Calculated properties

Within r2SCAN, CdTiTeO6 (P6_322) is found to have a volume of the conventional unit cell (18 atoms) of 226.1 Å³.